Simulation summary

[r2SCAN] Al2Au4Ca3 (space group C2/m): states at Fermi level with spin-orbit coupling = 0.49 per eV per atom
[r2SCAN] La2Ir4Sb3As (space group P-4m2): states at Fermi level with spin-orbit coupling = 0.56 per eV per atom